DFT results

crystal  symmetry  theory  result
Pb₄CmF₁₁  R3m  r2SCAN  mean Bader atomic volume of lead 20.6 Å3; mean atomic basin volume of curium from Bader analysis 16.2 Å3; mean Bader atomic volume of fluorine 13.9 Å3
Pd4Ag3Sb  I4/mmm  r2SCAN  mean Bader atomic volume of palladium 16.6 Å3; mean Bader atomic volume of silver 15.9 Å3; mean Bader atomic volume of antimony 17.8 Å3
Y₂Cu₄ZnSi₃  P4̄m2  r2SCAN  mean Bader atomic volume of yttrium 15.0 Å3; mean Bader atomic volume of copper 15.0 Å3; mean Bader atomic volume of zinc 14.4 Å3; mean Bader atomic volume of silicon 17.8 Å3
V₅Fe₂  C2/m  r2SCAN  mean Bader atomic volume of vanadium 11.7 Å3; mean Bader atomic volume of iron 15.1 Å3
CaMo₂B₆  Immm  r2SCAN  mean Bader atomic volume of calcium 12.2 Å3; mean Bader atomic volume of molybdenum 12.7 Å3; mean Bader atomic volume of boron 9.3 Å3
Pd8Ge2P  C2/m  r2SCAN  mean Bader atomic volume of palladium 15.7 Å3; mean Bader atomic volume of germanium 12.6 Å3; mean Bader atomic volume of phosphorus 12.5 Å3
Tl6MnI8  P-31m  r²SCAN+U+rVV10  mean Bader atomic volume of thallium 32.9 Å3; mean Bader atomic volume of manganese 14.0 Å3; mean Bader atomic volume of iodine 45.0 Å3
MnFeCrSe₄  P4₁22  r2SCAN  mean Bader atomic volume of manganese 14.9 Å3; mean Bader atomic volume of iron 11.2 Å3; mean Bader atomic volume of chromium 10.9 Å3; mean Bader atomic volume of selenium 28.4 Å3
MgTi₂Ir₅B₂  P4/mbm  r2SCAN  mean Bader atomic volume of magnesium 4.5 Å3; mean Bader atomic volume of titanium 9.4 Å3; mean Bader atomic volume of iridium 18.9 Å3; mean Bader atomic volume of boron 6.0 Å3
Sr10N5BrCl4  R-3m  r2SCAN  mean Bader atomic volume of strontium 19.0 Å3; mean Bader atomic volume of nitrogen 22.7 Å3; mean Bader atomic volume of bromine 36.0 Å3; mean Bader atomic volume of chlorine 31.7 Å3
Tl₃La₂BiTe₆  C2/m  r²SCAN+rVV10  mean Bader atomic volume of thallium 32.6 Å3; mean Bader atomic volume of lanthanum 23.9 Å3; mean Bader atomic volume of bismuth 27.1 Å3; mean Bader atomic volume of tellurium 44.4 Å3
Li₆NpO₆  R3̄m  r²SCAN+U  mean Bader atomic volume of lithium 3.1 Å3; mean Bader atomic volume of neptunium 14.3 Å3; mean Bader atomic volume of oxygen 18.3 Å3
GdCoSi2  Cmcm  r2SCAN  mean Bader atomic volume of gadolinium 16.5 Å3; mean Bader atomic volume of cobalt 14.7 Å3; mean Bader atomic volume of silicon 17.1 Å3
YCo₉Si₂  I4₁/amd  r2SCAN  mean Bader atomic volume of yttrium 14.0 Å3; mean Bader atomic volume of cobalt 12.2 Å3; mean Bader atomic volume of silicon 11.6 Å3
Sr2MnIrO6  I4/m  r²SCAN+U  mean Bader atomic volume of strontium 15.4 Å3; mean Bader atomic volume of manganese 7.8 Å3; mean Bader atomic volume of iridium 11.0 Å3; mean Bader atomic volume of oxygen 12.0 Å3
Ba3CoON2  P4/mmm  r2SCAN  mean Bader atomic volume of barium 25.9 Å3; mean Bader atomic volume of cobalt 20.2 Å3; mean Bader atomic volume of oxygen 18.3 Å3; mean Bader atomic volume of nitrogen 18.1 Å3
Cs4PaU3S12  Im-3m  r²SCAN+rVV10  mean Bader atomic volume of cesium 34.6 Å3; mean Bader atomic volume of protactinium 18.6 Å3; mean Bader atomic volume of uranium 18.4 Å3; mean Bader atomic volume of sulfur 30.1 Å3
Fr₂NaCmI₆  Fm3̄m  r²SCAN+rVV10  mean Bader atomic volume of francium 49.1 Å3; mean Bader atomic volume of sodium 9.4 Å3; mean atomic basin volume of curium from Bader analysis 20.9 Å3; mean Bader atomic volume of iodine 54.3 Å3
Mn₄Co₈Al₃Ge  R3̄m  r2SCAN  mean Bader atomic volume of manganese 10.4 Å3; mean Bader atomic volume of cobalt 13.9 Å3; mean Bader atomic volume of aluminum 5.3 Å3; mean Bader atomic volume of germanium 13.0 Å3
Li₅Ni₃Co₂O₁₀  P1̄  r²SCAN+U  mean Bader atomic volume of lithium 2.8 Å3; mean Bader atomic volume of nickel 8.0 Å3; mean Bader atomic volume of cobalt 6.6 Å3; mean Bader atomic volume of oxygen 11.5 Å3
La₃MgAg₄  P4/mmm  r2SCAN  mean Bader atomic volume of lanthanum 24.7 Å3; mean Bader atomic volume of magnesium 7.8 Å3; mean Bader atomic volume of silver 30.2 Å3
YAg2CuF8  P-1  r²SCAN+U  mean Bader atomic volume of silver 16.8 Å3; mean Bader atomic volume of yttrium 11.9 Å3; mean Bader atomic volume of copper 11.0 Å3; mean Bader atomic volume of fluorine 13.2 Å3
Zr₄SbAsP₂  P6̄m2  r2SCAN  mean Bader atomic volume of zirconium 14.4 Å3; mean Bader atomic volume of antimony 31.2 Å3; mean Bader atomic volume of arsenic 26.8 Å3; mean Bader atomic volume of phosphorus 23.8 Å3
Sr₃Zn₄Ge₄  Immm  r2SCAN  mean Bader atomic volume of strontium 18.6 Å3; mean Bader atomic volume of zinc 17.6 Å3; mean Bader atomic volume of germanium 27.4 Å3